compound, space group, theory, resistivity times mean free path along worst axis [×10⁻¹⁶ Ω m²]
Ti2Nb4Si3C3, C2/c, r2SCAN, 21.2